Calculated properties

Calculations on BaMg2ZnIn [I4mm, no. 107] with r2SCAN meta-GGA yield a width of the hyperbolic region of 0.00 eV and a mean ε2 over 800–2500 nm (interband only, no Drude term) of 28.

Calculations on ZnIn8Sn2 [C2/m, no. 12] with r2SCAN meta-GGA (remark: elastically unstable) yield an elastic constant C11 of 69.8 GPa, an elastic constant C12 of 32.7 GPa, an elastic constant C13 of 32.4 GPa, an elastic constant C22 of 53.4 GPa, an elastic constant C23 of 30.3 GPa and an elastic constant C33 of 74.7 GPa.

With r2SCAN meta-GGA, we obtain for WO3 [P21/c] a B/G ratio of 1.27, a vl of 4.55 km s⁻¹, a shear wave velocity of 2.82 km s⁻¹, an average elastic wave velocity vm of 3.11 km s⁻¹, a Debye characteristic temperature of 387 K and a glass limit of κ_lat of 0.99 W/(m K). Measurements on WO3 (phase not stated) find a Debye temperature of 380 K (1 to 55 K, calorimetric, heat capacity).

With r2SCAN meta-GGA, we obtain for SrPtGeSi [Cmcm] a Fermi-level DOS including spin-orbit effects of 0.39 per eV per atom.

Calculations on Sr3PdIrO6 [C2/c, no. 15] with HSE06 hybrid DFT yield a maximum magnitude of the atomic-sphere moment μ(Ir) of 0.51 μ_B.

Calculations on ScPtAlSi [Cmc2_1, no. 36] with r2SCAN meta-GGA yield an average Sc Bader charge of 1.56 e, an average Pt Bader charge of -2.78 e, an average Al Bader charge of 1.71 e and an average Si Bader charge of -0.50 e.

Calculations on wolframite-type magnesium tungstate with DFT (PBEsol) yield a heat of formation of -2.52 eV per atom. In the lab, it shows a formation enthalpy of -1516 kJ/mol (298 K).

Calculations on YBiTeO6 [P-31c, no. 163] with r2SCAN meta-GGA yield a mh (∥ ab) of 0.65 m0 and a hole effective mass along [001] of 0.60 m0.

Calculations on NaPuSnCl6 [P-31c, no. 163] with r²SCAN+U yield an E_above_hull of 44 meV/atom and a calculated density of 3.79 g/cm3.

Calculations on the (001) surface of tetragonal strontium nickel tungstate (Sr2O2 termination above NiWO4, from the bulk band edges) with r²SCAN+U yield a surface EA of 0.93 eV.

Calculations on C14H15N3 [Cc, no. 9] with r²SCAN+rVV10 yield an E_above_hull of 158 meV/atom, a cohesive energy (E_coh) of 4.96 eV per atom and a calculated density of 1.32 g/cm3.

Calculations on HfGeTe [P4/nmm] (on the lattice of HfGeSe) with DFT (PBEsol) yield a mean nearest-neighbor separation of 2.714 Å and an average distance from the Te site to its 5 nearest neighbors of 2.851 Å.

With r²SCAN+rVV10, we obtain for Nb3Au(110) [Pm-3n] on Ca2Ga2O5(010) [Ima2] (remark: this method failed a lab check: work of separation) a W_sep of 3.18 J/m².

With r2SCAN meta-GGA, we obtain for Mg3Pt2Ag [P4/mmm, no. 123] a wavelength at the reflectance minimum of 480 nm and a reflectance at the dip of 61 %.

With DFT (PBEsol), we obtain for V2Pt [Fmmm, no. 69] a softest optical mode frequency at q = 0 (negative if unstable) of 132.1 cm⁻¹.

With MVS, we obtain for CeAg2In [Fm-3m, no. 225] a N(E) within ~0.4 eV of EF of 0.689 states/eV per atom, a spin polarisation in the vicinity of the Fermi level of 43.09 % and a max. atomic spin moment ms of 1.034 μ_B. In experiments on it, the ordered moment is 0.97 μB (L21 type (Heusler), for Ce, 2.2 K, neutron diffraction).

With diffusion Monte Carlo on cohesion (with LDA's fixed nodes), we obtain for SiS [C2/c] a DMC atomization energy per atom of 4.24 eV per atom.

Calculations on CaInNbO5 [C2/c, no. 15] with r²SCAN shifted to the HSE06 gap yield a refractive index extrapolated to infinite wavelength of 1.96, a clamped-ion dielectric permittivity ε(∞) of 3.86, a RI at 589 nm of 2.02, a zero-frequency electronic birefringence Δn(0) of 0.037, a birefringence Δn at 589 nm of 0.043 and an Abbe number of 25.

Calculations on In3Sn [Immm, no. 71] with r2SCAN meta-GGA yield an orbital-resolved DOS at EF for In 5s (eV⁻¹ per In atom) of 0.13, an orbital-resolved DOS at EF for In 5p (eV⁻¹ per In atom) of 0.29, an orbital-resolved DOS at EF for Sn 5s (eV⁻¹ per Sn atom) of 0.071 and an orbital-resolved DOS at EF for Sn 5p (eV⁻¹ per Sn atom) of 0.46.

With optB88-vdW, we obtain for grossite (calcium dialuminate) a calculated band gap of 4.08 eV.

With r²SCAN+rVV10 shifted to the HSE06 gap, we obtain for Sr3P4 [Fdd2, no. 43] a calculated absorption onset relative to the band gap of 0.26 eV, an absorption threshold for vertical transitions at α = 10 μm⁻¹ of 2.01 eV, an α_direct at λ = 589 nm of 15 per μm and a η_max of an ideal 0.5 μm thick solar cell (direct transitions only) of 23.5 %.

Calculations on CuSb2F8 [C2/m] with r²SCAN+rVV10 yield a hole mass 24° off [101] of 3.2 m0, a b-axis hole mass mh,b of 5.5 m0 and a hole mass 14° off [10−1] of 41 m0.

Calculations on TlFeF6 [R-3, no. 148] with r2SCAN meta-GGA yield a calculated density of 5.57 g/cm3, an energy above the lowest-energy combination of other phases of 27 meV/atom and a cohesive energy (E_coh) of 3.79 eV per atom.

With r²SCAN+U+rVV10, we obtain for NaTlFe2Br8 [C2/m, no. 12] an energy separation to the next valence band of the same spin of 0.01 eV.